1. HfVO₄ (Cmmm): revPBE (remark: other calculations of this phase find no net moment) net moment per formula unit 1.00 μB
2. PdFe3CuNi2 (P1): r2SCAN meta-GGA (remark: another spin order may be lower) net moment per formula unit 10.61 μB